Task: estimate the DFT (PBEsol) result for CaCoO2 (space group Cmmm, no. 65) (remark: doubtful).
Answer: unit cell volume (Z = 4) 189.3 Å³

Task: estimate the r2SCAN meta-GGA result for IrO6Sr2Ta (space group I4/m, no. 87).
Answer: unit cell volume (20 atoms) 252.6 Å³

Task: estimate the r2SCAN meta-GGA result for LaN4PZn2 (space group I-42m, no. 121).
Answer: unit cell volume (16 atoms) 190.9 Å³

Q: What does r2SCAN meta-GGA give for As2O6Tl (space group P-31m, no. 162)?
A: The unit cell volume is 110.7 Å³ and the number of atoms in the cell is 9.

Task: estimate the PET-MAD-S 1.6 (machine-learned potential) result for CN4Ti2W3 (space group P3m1, no. 156).
Answer: unit cell volume (Z = 1) 100.3 Å³

Task: estimate the r2SCAN+rVV10 result for Hf3Zr2PtSb3 (space group P63/mcm).
Answer: unit cell volume 372.1 Å³ and number of formula units Z 2

Q: What does DFT (PBEsol) give for Ge4Sr (space group I4/mmm, no. 139)?
A: The unit cell volume is 222.3 Å³ and the number of formula units Z is 2.

Task: estimate the HSE06 hybrid DFT result for ordered Ag3PTe3.5S0.5 (space group Pm, no. 6).
Answer: unit cell volume (16 atoms) 472.6 Å³ and volume per atom 29.54 Å³